Simulation summary

r²SCAN+rVV10 predicts that Sb3Se4 (space group C2/m, No. 12) has a plasma frequency ω_p of 2.24 eV, an rms band velocity at the Fermi level of 5.32 ×10⁵ m/s, a figure of merit ρ_0λ of 56.0 ×10⁻¹⁶ Ω m², a minimum plasma frequency of 0.91 eV, a Drude plasma energy (maximum over directions) of 3.19 eV and a ρλ product along the best axis of 31.3 ×10⁻¹⁶ Ω m².
r²SCAN gives Bi4CaPd15 (space group P4/mmm, No. 123) a plasma frequency ω_p of 2.72 eV, an rms band velocity at the Fermi level of 3.29 ×10⁵ m/s, a figure of merit ρ_0λ of 25.3 ×10⁻¹⁶ Ω m², a minimum plasma frequency of 1.79 eV, a Drude plasma energy (maximum over directions) of 3.09 eV and a ρλ product along the best axis of 19.9 ×10⁻¹⁶ Ω m².
r²SCAN predicts that ordered MgGa0.5Al0.5 (space group P21/m, No. 11) has a plasma frequency ω_p of 6.22 eV, an rms band velocity at the Fermi level of 10.1 ×10⁵ m/s, a figure of merit ρ_0λ of 13.9 ×10⁻¹⁶ Ω m², a minimum plasma frequency of 4.50 eV, a Drude plasma energy (maximum over directions) of 7.71 eV and a ρλ product along the best axis of 9.96 ×10⁻¹⁶ Ω m².
r²SCAN gives Ga3La2Pd2 (space group C2/m, No. 12) a plasma frequency ω_p of 3.79 eV, an rms band velocity at the Fermi level of 4.96 ×10⁵ m/s, a figure of merit ρ_0λ of 18.1 ×10⁻¹⁶ Ω m², a minimum plasma frequency of 3.38 eV, a Drude plasma energy (maximum over directions) of 4.29 eV and a ρλ product along the best axis of 13.8 ×10⁻¹⁶ Ω m².
r²SCAN gives BaAg4Al9 (space group I4/mcm) a plasma frequency ω_p of 4.30 eV, an rms band velocity at the Fermi level of 6.20 ×10⁵ m/s, a figure of merit ρ_0λ of 18.1 ×10⁻¹⁶ Ω m², a minimum plasma frequency of 3.86 eV, a Drude plasma energy (maximum over directions) of 5.07 eV and a ρλ product along the best axis of 14.6 ×10⁻¹⁶ Ω m².
r²SCAN predicts that InIrLa (space group P-62m, No. 189) has a plasma frequency ω_p of 3.09 eV, an rms band velocity at the Fermi level of 3.08 ×10⁵ m/s, a figure of merit ρ_0λ of 17.9 ×10⁻¹⁶ Ω m², a minimum plasma frequency of 2.69 eV, a Drude plasma energy (maximum over directions) of 3.75 eV and a ρλ product along the best axis of 12.1 ×10⁻¹⁶ Ω m².
r²SCAN predicts that AgNTi3 (space group Cmcm, No. 63) has a plasma frequency ω_p of 2.89 eV, an rms band velocity at the Fermi level of 2.42 ×10⁵ m/s, a figure of merit ρ_0λ of 15.0 ×10⁻¹⁶ Ω m², a minimum plasma frequency of 2.20 eV, a Drude plasma energy (maximum over directions) of 3.28 eV and a ρλ product along the best axis of 11.9 ×10⁻¹⁶ Ω m².
r²SCAN gives Bi2MnZr6 (space group P-62m, No. 189) a plasma frequency ω_p of 1.96 eV, an rms band velocity at the Fermi level of 2.50 ×10⁵ m/s, a figure of merit ρ_0λ of 34.6 ×10⁻¹⁶ Ω m², a minimum plasma frequency of 1.03 eV, a Drude plasma energy (maximum over directions) of 3.06 eV and a ρλ product along the best axis of 14.5 ×10⁻¹⁶ Ω m².